{"formula": "Ca3Hg2", "sg": "P4/mbm", "xc": "r²SCAN", "Ca-3d N(EF) per eV per Ca atom": 0.61, "Hg-5d N(EF) per eV per Hg atom": 0.010}
{"formula": "tetragonal zirconium indium antimonide (ZrIn2Sb)", "sg": "P4mm, No. 99", "xc": "r²SCAN", "Zr-4d N(EF) per eV per Zr atom": 0.73, "In-5s N(EF) per eV per In atom": 0.077, "In-5p N(EF) per eV per In atom": 0.27, "Sb-5s N(EF) per eV per Sb atom": 0.049, "Sb-5p N(EF) per eV per Sb atom": 0.10}
{"formula": "tetragonal Gd2Sc2Si2C", "sg": "I4/mmm, No. 139", "xc": "r²SCAN", "Gd-5d N(EF) per eV per Gd atom": 0.14, "Gd-4f N(EF) per eV per Gd atom": 0.007, "Sc-3d N(EF) per eV per Sc atom": 0.069, "Si-3p N(EF) per eV per Si atom": 0.028, "C-2p N(EF) per eV per C atom": 0.020}
{"formula": "monoclinic Zr4Ni2Ga5 intermetallic", "sg": "P2/m, No. 10", "xc": "r²SCAN", "Zr-4d N(EF) per eV per Zr atom": 0.72, "Ni-3d N(EF) per eV per Ni atom": 0.42, "Ga-4s N(EF) per eV per Ga atom": 0.024, "Ga-4p N(EF) per eV per Ga atom": 0.23}
{"formula": "Mg2Pd2Pt4B", "sg": "I4/mmm", "xc": "r²SCAN", "Pd-4d N(EF) per eV per Pd atom": 0.43, "Pt-5d N(EF) per eV per Pt atom": 0.46, "B-2p N(EF) per eV per B atom": 0.12}
{"formula": "Ru2PdGa3", "sg": "Cmmm", "xc": "r²SCAN", "Ru-4d N(EF) per eV per Ru atom": 0.37, "Pd-4d N(EF) per eV per Pd atom": 0.085, "Ga-4s N(EF) per eV per Ga atom": 0.024, "Ga-4p N(EF) per eV per Ga atom": 0.081}
{"formula": "monoclinic CaAu3Ga3 intermetallic", "sg": "P21/m, No. 11", "xc": "r²SCAN", "Ca-3d N(EF) per eV per Ca atom": 0.38, "Au-5d N(EF) per eV per Au atom": 0.088, "Ga-4s N(EF) per eV per Ga atom": 0.083, "Ga-4p N(EF) per eV per Ga atom": 0.41}
{"formula": "BaTiSe3", "sg": "C2221", "xc": "r2SCAN+rVV10", "Ba-5d N(EF) per eV per Ba atom": 0.007, "Ti-3d N(EF) per eV per Ti atom": 0.11, "Se-4p N(EF) per eV per Se atom": 0.048}